Calculated properties

Compound  Space group  Case  Functional  Result
NaSr2IO6  P21/c  electrons  HSE06 + spin-orbit coupling  S (300 K, doping 1e+18 cm⁻³) -422 μV/K; S (300 K, doping 1e+19 cm⁻³) -231 μV/K; S (300 K, doping 1e+20 cm⁻³) -79 μV/K
bismuth diselenide  C2/m  holes  HSE06 + spin-orbit coupling  S (300 K, doping 1e+18 cm⁻³) 487 μV/K; S (300 K, doping 1e+19 cm⁻³) 308 μV/K; S (300 K, doping 1e+20 cm⁻³) 173 μV/K; S (300 K, doping 1e+21 cm⁻³) 46 μV/K